formula & space group & case & functional & remark & result \\
\hline
LiTbO2 & No. 62 & holes & HSE & - & Seebeck coefficient (1e+18 cm⁻³ doping, 900 K) 893 μV K⁻¹; Seebeck coefficient (1e+19 cm⁻³ doping, 900 K) 695 μV K⁻¹; Seebeck coefficient (1e+20 cm⁻³ doping, 900 K) 496 μV K⁻¹; Seebeck coefficient (1e+21 cm⁻³ doping, 900 K) 298 μV K⁻¹ \\
Li3AuS2 & No. 72 & electrons & r2SCAN with spin–orbit coupling & - & Seebeck coefficient (1e+18 cm⁻³ doping, 900 K) -586 μV K⁻¹; Seebeck coefficient (1e+19 cm⁻³ doping, 900 K) -388 μV K⁻¹; Seebeck coefficient (1e+20 cm⁻³ doping, 900 K) -199 μV K⁻¹; Seebeck coefficient (1e+21 cm⁻³ doping, 900 K) -52 μV K⁻¹ \\
ThCr2B6 & No. 71 & electrons & r2SCAN with spin–orbit coupling & The undoped crystal's own electrons and holes change the coefficient by 10 μV/K or more up to 10²¹ per cm³ at 300 K, up to 10²¹ at 600 K and up to 10²¹ at 900 K, and the second set's often at heavier doping and lower temperature too. Those values, of which some even have their sign reversed, hang on the overlap, and on giving electrons and holes the same relaxation time. r2SCAN can close a real gap & Seebeck coefficient (1e+18 cm⁻³ doping, 900 K) 15 μV K⁻¹; Seebeck coefficient (1e+19 cm⁻³ doping, 900 K) 15 μV K⁻¹; Seebeck coefficient (1e+20 cm⁻³ doping, 900 K) 15 μV K⁻¹; Seebeck coefficient (1e+21 cm⁻³ doping, 900 K) 12 μV K⁻¹ \\
ABW-type RbAlSiO4 & - & electrons & HSE06 with spin–orbit coupling & - & Seebeck coefficient (1e+18 cm⁻³ doping, 900 K) -537 μV K⁻¹; Seebeck coefficient (1e+19 cm⁻³ doping, 900 K) -340 μV K⁻¹; Seebeck coefficient (1e+20 cm⁻³ doping, 900 K) -158 μV K⁻¹ \\
β-zinc tetraborate & - & holes & HSE06 with spin–orbit coupling & - & Seebeck coefficient (1e+18 cm⁻³ doping, 900 K) 744 μV K⁻¹; Seebeck coefficient (1e+19 cm⁻³ doping, 900 K) 546 μV K⁻¹; Seebeck coefficient (1e+20 cm⁻³ doping, 900 K) 349 μV K⁻¹; Seebeck coefficient (1e+21 cm⁻³ doping, 900 K) 164 μV K⁻¹ \\
ordered SiSe0.5S1.5 & No. 8 & electrons & r2SCAN with spin–orbit coupling & - & Seebeck coefficient (1e+18 cm⁻³ doping, 900 K) -669 μV K⁻¹; Seebeck coefficient (1e+19 cm⁻³ doping, 900 K) -471 μV K⁻¹; Seebeck coefficient (1e+20 cm⁻³ doping, 900 K) -276 μV K⁻¹; Seebeck coefficient (1e+21 cm⁻³ doping, 900 K) -108 μV K⁻¹ \\
Li3Zn2Sn4 & P63/mmc & electrons & HSE06 with spin–orbit coupling & - & Seebeck coefficient (1e+18 cm⁻³ doping, 900 K) 22 μV K⁻¹; Seebeck coefficient (1e+19 cm⁻³ doping, 900 K) 22 μV K⁻¹; Seebeck coefficient (1e+20 cm⁻³ doping, 900 K) 21 μV K⁻¹; Seebeck coefficient (1e+21 cm⁻³ doping, 900 K) 20 μV K⁻¹ \\
Ca3Ga2As4 & No. 58 & holes & r2SCAN with spin–orbit coupling & The undoped crystal's own electrons and holes change the coefficient by 10 μV/K or more up to 10¹⁸ per cm³ at 600 K and up to 10¹⁹ at 900 K, and the second set's often at heavier doping and lower temperature too. Those values, of which some even have their sign reversed, hang on the gap, and on giving electrons and holes the same relaxation time. r2SCAN usually makes a gap too narrow. HSE06 gives these bands a gap of 0.77 eV & Seebeck coefficient (1e+19 cm⁻³ doping, 900 K) 337 μV K⁻¹; Seebeck coefficient (1e+20 cm⁻³ doping, 900 K) 203 μV K⁻¹; Seebeck coefficient (1e+21 cm⁻³ doping, 900 K) 90 μV K⁻¹ \\
HfTi2O6 & C2/m & holes & r2SCAN with spin–orbit coupling & - & Seebeck coefficient (1e+18 cm⁻³ doping, 900 K) 882 μV K⁻¹; Seebeck coefficient (1e+19 cm⁻³ doping, 900 K) 684 μV K⁻¹; Seebeck coefficient (1e+20 cm⁻³ doping, 900 K) 486 μV K⁻¹; Seebeck coefficient (1e+21 cm⁻³ doping, 900 K) 291 μV K⁻¹ \\
HfPdSi & Pnma & electrons & HSE06 with spin–orbit coupling & - & Seebeck coefficient (1e+18 cm⁻³ doping, 900 K) -7 μV K⁻¹; Seebeck coefficient (1e+19 cm⁻³ doping, 900 K) -8 μV K⁻¹; Seebeck coefficient (1e+20 cm⁻³ doping, 900 K) -22 μV K⁻¹; Seebeck coefficient (1e+21 cm⁻³ doping, 900 K) -66 μV K⁻¹ \\
TbP (terbium phosphide) & No. 225 & holes & r2SCAN with spin–orbit coupling & The undoped crystal's own electrons and holes change the coefficient by 10 μV/K or more up to 10²⁰ per cm³ at 300 K, up to 10²¹ at 600 K and up to 10²¹ at 900 K, and the second set's often at heavier doping and lower temperature too. Those values, of which some even have their sign reversed, hang on the overlap, and on giving electrons and holes the same relaxation time. r2SCAN can close a real gap. In the DFT code and without spin-orbit coupling, HSE06 gives these bands no gap & Seebeck coefficient (1e+18 cm⁻³ doping, 900 K) -12 μV K⁻¹; Seebeck coefficient (1e+19 cm⁻³ doping, 900 K) -11 μV K⁻¹; Seebeck coefficient (1e+20 cm⁻³ doping, 900 K) -7 μV K⁻¹; Seebeck coefficient (1e+21 cm⁻³ doping, 900 K) 33 μV K⁻¹ \\
AgSbF6 (silver hexafluoroantimonate) & No. 206 & electrons & HSE06 with spin–orbit coupling & - & Seebeck coefficient (1e+18 cm⁻³ doping, 900 K) -561 μV K⁻¹; Seebeck coefficient (1e+19 cm⁻³ doping, 900 K) -364 μV K⁻¹; Seebeck coefficient (1e+20 cm⁻³ doping, 900 K) -178 μV K⁻¹ \\
Rb2ZrF6 & P-3m1 & holes & r2SCAN with spin–orbit coupling & The holes are so heavy that they may hop rather than move in bands, which the calculation assumes & Seebeck coefficient (1e+18 cm⁻³ doping, 900 K) 952 μV K⁻¹; Seebeck coefficient (1e+19 cm⁻³ doping, 900 K) 754 μV K⁻¹; Seebeck coefficient (1e+20 cm⁻³ doping, 900 K) 555 μV K⁻¹; Seebeck coefficient (1e+21 cm⁻³ doping, 900 K) 357 μV K⁻¹ \\
ScAl3C3 & No. 194 & electrons & r2SCAN with spin–orbit coupling & The undoped crystal's own electrons and holes change the coefficient by 10 μV/K or more up to 10¹⁹ per cm³ at 600 K and up to 10²⁰ at 900 K, and the second set's often at heavier doping and lower temperature too. Those values hang on the gap, and on giving electrons and holes the same relaxation time. r2SCAN usually makes a gap too narrow. HSE06 gives these bands a gap of 0.74 eV & Seebeck coefficient (1e+19 cm⁻³ doping, 900 K) -144 μV K⁻¹; Seebeck coefficient (1e+20 cm⁻³ doping, 900 K) -250 μV K⁻¹; Seebeck coefficient (1e+21 cm⁻³ doping, 900 K) -103 μV K⁻¹ \\
BaZn(CO3)F2 & P63/m & holes & r2SCAN with spin–orbit coupling & The holes are so heavy that they may hop rather than move in bands, which the calculation assumes & Seebeck coefficient (1e+18 cm⁻³ doping, 900 K) 864 μV K⁻¹; Seebeck coefficient (1e+19 cm⁻³ doping, 900 K) 666 μV K⁻¹; Seebeck coefficient (1e+20 cm⁻³ doping, 900 K) 467 μV K⁻¹; Seebeck coefficient (1e+21 cm⁻³ doping, 900 K) 265 μV K⁻¹ \\
CuGaI4 & No. 82 & electrons & HSE06 with spin–orbit coupling & - & Seebeck coefficient (1e+18 cm⁻³ doping, 900 K) -707 μV K⁻¹; Seebeck coefficient (1e+19 cm⁻³ doping, 900 K) -509 μV K⁻¹; Seebeck coefficient (1e+20 cm⁻³ doping, 900 K) -315 μV K⁻¹; Seebeck coefficient (1e+21 cm⁻³ doping, 900 K) -136 μV K⁻¹ \\
BaZnOS (barium zinc oxysulfide) & No. 63 & electrons & HSE06 with spin–orbit coupling & - & Seebeck coefficient (1e+18 cm⁻³ doping, 900 K) -556 μV K⁻¹; Seebeck coefficient (1e+19 cm⁻³ doping, 900 K) -359 μV K⁻¹; Seebeck coefficient (1e+20 cm⁻³ doping, 900 K) -178 μV K⁻¹ \\
Y2(CN2)3 (yttrium carbodiimide) & No. 12 & electrons & r2SCAN with spin–orbit coupling & - & Seebeck coefficient (1e+18 cm⁻³ doping, 900 K) -686 μV K⁻¹; Seebeck coefficient (1e+19 cm⁻³ doping, 900 K) -488 μV K⁻¹; Seebeck coefficient (1e+20 cm⁻³ doping, 900 K) -290 μV K⁻¹; Seebeck coefficient (1e+21 cm⁻³ doping, 900 K) -96 μV K⁻¹ \\
barite-type cesium perchlorate & - & electrons & HSE06 with spin–orbit coupling & - & Seebeck coefficient (1e+18 cm⁻³ doping, 900 K) -553 μV K⁻¹; Seebeck coefficient (1e+19 cm⁻³ doping, 900 K) -356 μV K⁻¹; Seebeck coefficient (1e+20 cm⁻³ doping, 900 K) -172 μV K⁻¹ \\
Li3TaO4 (lithium orthotantalate) & No. 13 & holes & r2SCAN with spin–orbit coupling & - & Seebeck coefficient (1e+18 cm⁻³ doping, 900 K) 870 μV K⁻¹; Seebeck coefficient (1e+19 cm⁻³ doping, 900 K) 672 μV K⁻¹; Seebeck coefficient (1e+20 cm⁻³ doping, 900 K) 474 μV K⁻¹; Seebeck coefficient (1e+21 cm⁻³ doping, 900 K) 279 μV K⁻¹ \\
Mg2ZnCrN4 & No. 121 & electrons & r2SCAN with spin–orbit coupling & The undoped crystal's own electrons and holes change the coefficient by 10 μV/K or more up to 10¹⁸ per cm³ at 900 K, and the second set's often at heavier doping and lower temperature too. Those values hang on the gap, and on giving electrons and holes the same relaxation time. r2SCAN usually makes a gap too narrow. HSE06 gives these bands a gap of 1.91 eV & Seebeck coefficient (1e+18 cm⁻³ doping, 900 K) -468 μV K⁻¹; Seebeck coefficient (1e+19 cm⁻³ doping, 900 K) -473 μV K⁻¹; Seebeck coefficient (1e+20 cm⁻³ doping, 900 K) -283 μV K⁻¹; Seebeck coefficient (1e+21 cm⁻³ doping, 900 K) -113 μV K⁻¹ \\
Ca4Bi2O9 & P-3c1 & holes & r2SCAN with spin–orbit coupling & - & Seebeck coefficient (1e+18 cm⁻³ doping, 900 K) 842 μV K⁻¹; Seebeck coefficient (1e+19 cm⁻³ doping, 900 K) 644 μV K⁻¹; Seebeck coefficient (1e+20 cm⁻³ doping, 900 K) 446 μV K⁻¹; Seebeck coefficient (1e+21 cm⁻³ doping, 900 K) 250 μV K⁻¹ \\
AgTaF6 (silver hexafluorotantalate) & No. 148 & electrons & r2SCAN with spin–orbit coupling & The electrons are so heavy that they may hop rather than move in bands, which the calculation assumes & Seebeck coefficient (1e+18 cm⁻³ doping, 900 K) -848 μV K⁻¹; Seebeck coefficient (1e+19 cm⁻³ doping, 900 K) -649 μV K⁻¹; Seebeck coefficient (1e+20 cm⁻³ doping, 900 K) -451 μV K⁻¹; Seebeck coefficient (1e+21 cm⁻³ doping, 900 K) -251 μV K⁻¹ \\
Ca2ZnSb2 & Cmc21 & electrons & r2SCAN with spin–orbit coupling & The undoped crystal's own electrons and holes change the coefficient by 10 μV/K or more up to 10¹⁸ per cm³ at 600 K and up to 10¹⁹ at 900 K, and the second set's often at heavier doping and lower temperature too. Those values hang on the gap, and on giving electrons and holes the same relaxation time. r2SCAN usually makes a gap too narrow. HSE06 gives these bands a gap of 0.49 eV & Seebeck coefficient (1e+18 cm⁻³ doping, 900 K) -74 μV K⁻¹; Seebeck coefficient (1e+19 cm⁻³ doping, 900 K) -232 μV K⁻¹; Seebeck coefficient (1e+20 cm⁻³ doping, 900 K) -159 μV K⁻¹ \\
Ba2Ta2O7 & Cmcm & holes & HSE06 with spin–orbit coupling & - & Seebeck coefficient (1e+18 cm⁻³ doping, 900 K) 821 μV K⁻¹; Seebeck coefficient (1e+19 cm⁻³ doping, 900 K) 623 μV K⁻¹; Seebeck coefficient (1e+20 cm⁻³ doping, 900 K) 425 μV K⁻¹; Seebeck coefficient (1e+21 cm⁻³ doping, 900 K) 233 μV K⁻¹ \\
Cd3BeS4 & No. 121 & holes & r2SCAN with spin–orbit coupling & - & Seebeck coefficient (1e+18 cm⁻³ doping, 900 K) 767 μV K⁻¹; Seebeck coefficient (1e+19 cm⁻³ doping, 900 K) 569 μV K⁻¹; Seebeck coefficient (1e+20 cm⁻³ doping, 900 K) 373 μV K⁻¹; Seebeck coefficient (1e+21 cm⁻³ doping, 900 K) 190 μV K⁻¹ \\
GaNbO4 (gallium niobate) & No. 82 & electrons & HSE06 with spin–orbit coupling & - & Seebeck coefficient (1e+18 cm⁻³ doping, 900 K) -739 μV K⁻¹; Seebeck coefficient (1e+19 cm⁻³ doping, 900 K) -541 μV K⁻¹; Seebeck coefficient (1e+20 cm⁻³ doping, 900 K) -346 μV K⁻¹; Seebeck coefficient (1e+21 cm⁻³ doping, 900 K) -169 μV K⁻¹ \\
ordered In0.5Ga0.5F2 & No. 15 & electrons & r2SCAN with spin–orbit coupling & - & Seebeck coefficient (1e+18 cm⁻³ doping, 900 K) -576 μV K⁻¹; Seebeck coefficient (1e+19 cm⁻³ doping, 900 K) -380 μV K⁻¹; Seebeck coefficient (1e+20 cm⁻³ doping, 900 K) -202 μV K⁻¹; Seebeck coefficient (1e+21 cm⁻³ doping, 900 K) -112 μV K⁻¹ \\
CsCu2Br3 & No. 63 & holes & r2SCAN with spin–orbit coupling & - & Seebeck coefficient (1e+18 cm⁻³ doping, 900 K) 745 μV K⁻¹; Seebeck coefficient (1e+19 cm⁻³ doping, 900 K) 547 μV K⁻¹; Seebeck coefficient (1e+20 cm⁻³ doping, 900 K) 349 μV K⁻¹; Seebeck coefficient (1e+21 cm⁻³ doping, 900 K) 156 μV K⁻¹ \\
ilmenite CdSnO3 & R-3 & holes & r2SCAN with spin–orbit coupling & - & Seebeck coefficient (1e+18 cm⁻³ doping, 900 K) 915 μV K⁻¹; Seebeck coefficient (1e+19 cm⁻³ doping, 900 K) 717 μV K⁻¹; Seebeck coefficient (1e+20 cm⁻³ doping, 900 K) 519 μV K⁻¹; Seebeck coefficient (1e+21 cm⁻³ doping, 900 K) 321 μV K⁻¹ \\
brizziite (sodium antimonate) & - & electrons & HSE06 with spin–orbit coupling & - & Seebeck coefficient (1e+18 cm⁻³ doping, 900 K) -524 μV K⁻¹; Seebeck coefficient (1e+19 cm⁻³ doping, 900 K) -327 μV K⁻¹; Seebeck coefficient (1e+20 cm⁻³ doping, 900 K) -148 μV K⁻¹ \\
RbNaMgP2O7 & No. 36 & electrons & HSE06 with spin–orbit coupling & - & Seebeck coefficient (1e+18 cm⁻³ doping, 900 K) -561 μV K⁻¹; Seebeck coefficient (1e+19 cm⁻³ doping, 900 K) -364 μV K⁻¹; Seebeck coefficient (1e+20 cm⁻³ doping, 900 K) -178 μV K⁻¹ \\